At the GFN1-xTB (tight binding) level, B3N2P (Imm2) shows a unit cell volume (Z = 2) of 93.41 Å³.

According to PET-OMat-S (machine-learned potential), CaHfCu2 (P4/mmm) has a unit cell volume (Z = 1) of 77.72 Å³.

At the r²SCAN level, InOF (Fddd) shows a cell volume V (48 atoms) of 605.8 Å³.

At the WC level, SrCa4Ag5 (P4/mmm) shows a conventional cell volume of 250.3 Å³, a number of atoms in the cell of 10 and a volume per atom of 25.03 Å³.

At the r²SCAN level, PtZrY (P4/nmm) shows a unit-cell volume of 145.7 Å³ and a number of formula units Z of 2.

According to SevenNet-l3i5 (machine-learned potential), Nb2MgO6 (P42/mnm) has a unit cell volume (Z = 2) of 214.4 Å³.

At the PBEsol level, Al2ScSi (Cmcm) shows a unit cell volume (16 atoms) of 268.5 Å³.

At the PBEsol level, VO2 (I41/amd) shows a unit cell volume of 127.4 Å³, a number of formula units Z of 4 and a volume per atom of 10.62 Å³.

According to MACE-MPA-0 (machine-learned potential), IrPt2Al4 (C2/m) has a volume of the conventional unit cell of 216.9 Å³ and a number of atoms in the cell of 14.

At the r2SCAN+rVV10 level, BeNb (Pm-3m) shows a unit cell volume of 26.80 Å³ and a number of formula units Z of 1.

At the PET-OMat-S (machine-learned potential) level, B2 CoAl (Pm-3m) shows a cell volume V of 23.18 Å³, a number of formula units Z of 1 and a volume per atom of 11.59 Å³.

At the MACE-MPA-0 (machine-learned potential) level, SnPb2Se3 (P-3m1) shows a cell volume of 176.1 Å³ and a number of atoms in the cell of 6.

At the r²SCAN level, Ba3PbTi2Nb2O12 (I4mm) shows a cell volume V of 528.2 Å³ and a number of atoms in the cell of 40.

According to PBE+D3(BJ), MoWS4 (P-6m2) has a unit cell volume of 104.1 Å³ and a number of formula units Z of 1.

At the r2SCAN+D4 level, ZnNbOCl4 (Cm) shows a unit cell volume (Z = 4) of 617.4 Å³.

At the PET-OMat-S (machine-learned potential) level, PtCu5TaTi (Pmm2) shows a cell volume V (Z = 1) of 111.1 Å³.